## trigonal Cs3SrPu2Cl9 [P-3m1]
r²SCAN+U results
unit cell volume (15 atoms): 544.9 Å³
volume per atom: 36.33 Å³

## orthorhombic Sn [Imma]
DFT-PBEsol results
unit cell volume (4 atoms): 109.3 Å³